With r2SCAN+rVV10, we obtain for BaMnSe2 (P21/c) (at 300 K) a frequency below which heat is carried in 100 nm grains (50%) of 38 cm-1 and a frequency below which heat is carried in 100 nm grains (90%) of 108 cm-1.

With r²SCAN, we obtain for yttrium oxycarbonate (No. 63) (at a temperature of 300 K) a frequency below which heat is carried in 100 nm grains (50%) of 87 cm-1 and a frequency below which heat is carried in 100 nm grains (90%) of 240 cm-1.

With r2SCAN+U, we obtain for spinel cobalt chromite (at a temperature of 300 K) a frequency below which heat is carried in 100 nm grains (50%) of 134 cm-1 and a frequency below which heat is carried in 100 nm grains (90%) of 291 cm-1.

Calculations on nickel fluorosilicate (No. 148) (at a temperature of 300 K) with r2SCAN+U yield a frequency below which heat is carried in 100 nm grains (50%) of 85 cm-1 and a frequency below which heat is carried in 100 nm grains (90%) of 182 cm-1.

With r²SCAN, we obtain for K2BaTa2O7 (No. 139) (at a temperature of 600 K) a frequency below which heat is carried in 100 nm grains (50%) of 101 cm-1 and a frequency below which heat is carried in 100 nm grains (90%) of 368 cm-1.

Calculations on BaBi2Ga2O7 (C2) (at 600 K) with r²SCAN yield a frequency below which heat is carried in 100 nm grains (50%) of 35 cm-1 and a frequency below which heat is carried in 100 nm grains (90%) of 222 cm-1.

With r2SCAN+rVV10, we obtain for In2GeTe (No. 122) (at a temperature of 300 K) a frequency below which heat is carried in 100 nm grains (50%) of 42 cm-1 and a frequency below which heat is carried in 100 nm grains (90%) of 98 cm-1.

With r²SCAN, we obtain for Li2Nb2SeS3 (No. 156) (at a temperature of 600 K) a frequency below which heat is carried in 100 nm grains (50%) of 125 cm-1 and a frequency below which heat is carried in 100 nm grains (90%) of 165 cm-1.